DFT results

## Zn2AuLa8 (C2/m)
r²SCAN results
density of states at the Fermi energy including spin-orbit interaction: 0.86 per eV per atom

## Pd12SrP6 (R-3m)
r²SCAN results
product of resistivity and electron mean free path along the least favourable axis: 31.0 ×10⁻¹⁶ Ω m²

## (01-1)-oriented Ni3Fe4P6O24 surface (P-1), terminated by O (out of NiO2) over NiO (out of NiO2) and PO2
r2SCAN+U results
O surface-atom displacement along the outward normal, referenced to the slab center: -0.06 Å

## Tl3HgSe2 (C2/m)
r2SCAN+rVV10 results
calculated band gap including spin-orbit coupling: 0.00 eV